Compound, Symmetry, Case, Functional, Average phonon broadening relative to mode frequency at 300 K from the BTE with the HSE06 hybrid functional [%]
rhombohedral Bi6MoO12, R-3, temperature: 300, Boltzmann equation in the hybrid HSE06, 12.10